DFT results

We ran DFT (PBEsol) on ReO3 in P6_322 and found that its density of states within about 0.4 eV of the Fermi level is 0.265 states/eV per atom and its energy relative to the Pm-3m structure is 86.81 meV/atom. When Zn3CuTi2 in R-3m is calculated with DFT-LDA, the density of states within about 0.4 eV of the Fermi level is 0.894 states/eV per atom, the spin polarisation near the Fermi level is -5.46 % and the largest spin moment on one atom is 0.814 μB. We ran DFT-LDA on ordered Sn1.5Ge0.5C5 in R3m and found that its density of states within about 0.4 eV of the Fermi level is 0.087 states/eV per atom. We ran r2SCAN+rVV10 on As substituting for Co in Co2AlSi2 in P-3m1 (16.7% As) and found that its density of states within about 0.4 eV of the Fermi level is 0.322 states/eV per atom. We ran revTPSS on Ga on the B site in orthorhombic RuB2 (25% Ga doping) and found that its density of states within about 0.4 eV of the Fermi level is 0.296 states/eV per atom. When Hf2VS4Se2 in P-3m1 is calculated with HSE06+D3(BJ), the density of states within about 0.4 eV of the Fermi level is 0.091 states/eV per atom, the spin polarisation near the Fermi level is 80.59 % and the largest spin moment on one atom is 1.332 μB. We ran BLYP on W2Pt2AlCu in P21/m and found that its density of states within about 0.4 eV of the Fermi level is 0.538 states/eV per atom. When Sr on the Ca site in NiCaAsN in P4/nmm (sublattice concentration 1/8) is calculated with HSE06 hybrid DFT, the density of states within about 0.4 eV of the Fermi level is 0.298 states/eV per atom.